Simulation summary

PBEsol predicts that RuSn2 (space group I4/mcm) has a conventional cell volume of 230.7 Å³ and a number of formula units Z of 4.
MACE-MPA-0 (machine-learned potential) predicts that GeCu$_2$O$_4$ (space group No. 121) has a unit cell volume (14 atoms) of 175.2 Å³.
MACE-MPA-0+D3(BJ) (machine-learned potential) predicts that C$_6$H$_6$N$_2$O$_2$Te (space group No. 2) has a unit cell volume of 410.7 Å³ and a number of formula units Z of 2.
PET-OMat-S (machine-learned potential) gives the Ni-Cu-Al compound NiCu$_2$Al (space group No. 123) a unit cell volume of 47.72 Å³, a number of atoms in the cell of 4 and a volume per atom of 11.93 Å³.
r2SCAN+D3(BJ) predicts that WMo3S4Te4 (space group Pm) has a unit cell volume of 260.1 Å³, a number of formula units Z of 1 and a volume per atom of 21.67 Å³.
r2SCAN+rVV10 predicts that InTe$_2$Se (space group No. 11) has a unit cell volume of 238.9 Å³ and a number of atoms in the cell of 8.
PBE gives In$_4$P$_3$As (space group No. 156) a cell volume of 219.0 Å³ and a number of formula units Z of 1.
r2SCAN gives LaNi$_2$SbP (space group No. 129) a conventional cell volume (10 atoms) of 179.5 Å³.
MS2 predicts that wurtzite LiBr has a unit-cell volume of 99.43 Å³ and a number of formula units Z of 2.
r2SCAN+D3(BJ) gives InGaSSe (space group No. 187) a cell volume V of 204.2 Å³, a number of formula units Z of 2 and a volume per atom of 25.52 Å³.
r2SCAN gives zinc-blende GaN (space group F-43m) a unit-cell volume (Z = 4) of 91.46 Å³.
r2SCAN+rVV10 gives the potassium gold hydride K$_7$AuH$_5$ (space group No. 63) a unit cell volume of 1348 Å³, a number of atoms in the cell of 52 and a volume per atom of 25.93 Å³.